{"compound": "triclinic C7H2BrF4NO", "space_group": "No. 2", "method": "r2SCAN+rVV10", "bulk modulus [GPa]": 16}
{"compound": "triclinic Fe4Mo2O9", "space_group": "No. 2", "method": "r2SCAN+U", "bulk modulus [GPa]": 207}
{"compound": "hexagonal KFe(HPO3)2", "space_group": "No. 186", "method": "r2SCAN+U", "bulk modulus [GPa]": 56}
{"compound": "orthorhombic La6IrGa2", "space_group": "No. 38", "method": "DFT-r2SCAN", "bulk modulus [GPa]": 50}
{"compound": "tetragonal MnCo5Zn4", "space_group": "No. 123", "method": "DFT-r2SCAN", "bulk modulus [GPa]": 142}
{"compound": "tetragonal CaAu8Zn4", "space_group": "No. 139", "method": "DFT-r2SCAN", "bulk modulus [GPa]": 113}
{"compound": "orthorhombic SrNi5Ge2", "space_group": "No. 71", "method": "DFT-r2SCAN", "bulk modulus [GPa]": 119}
{"compound": "monoclinic LaAgMgTe3", "space_group": "No. 11", "method": "r2SCAN+rVV10", "bulk modulus [GPa]": 45}
{"compound": "CaNi2Pt3", "space_group": "P6/mmm", "method": "DFT-r2SCAN", "bulk modulus [GPa]": 164}
{"compound": "tetragonal lead bromofluoride (PbBrF)", "space_group": "No. 129", "method": "r2SCAN0, Reuss's bound, as under hydrostatic pressure", "bulk modulus [GPa]": 33}
{"compound": "rhombohedral Sn5SeTe4", "space_group": "No. 166", "method": "MACE-MPA-0 (machine-learned potential)", "bulk modulus [GPa]": 39}
{"compound": "tetragonal Mn6Ga2N", "space_group": "No. 123", "method": "DFT-r2SCAN", "bulk modulus [GPa]": 87}
{"compound": "orthorhombic GaVO3", "space_group": "No. 62", "method": "r2SCAN+U", "bulk modulus [GPa]": 201}
{"compound": "Sr3SSe2", "space_group": "P-3m1", "method": "DFT (LDA)", "bulk modulus [GPa]": 53}
{"compound": "orthorhombic scandium tantalate (ScTaO4)", "space_group": "No. 65", "method": "DFT-r2SCAN", "bulk modulus [GPa]": 208}
{"compound": "Mg2NiO3", "space_group": "C2/m", "method": "r2SCAN+U", "bulk modulus [GPa]": 181}